Computed values

[CHGNet 0.3.0+D3(BJ) (machine-learned potential)] rock-salt GaN [Fm-3m]: cell volume V (8 atoms) = 76.41 Å³
[PBEsol] tetragonal Ir3Ti2La [P4/mmm]: unit-cell volume (6 atoms) = 100.3 Å³, volume per atom = 16.72 Å³
[r²SCAN] B-Ta2O5: unit cell volume (Z = 4) = 336.8 Å³
[PBEsol] CdTe: unit cell volume (8 atoms) = 273.7 Å³, volume per atom = 34.22 Å³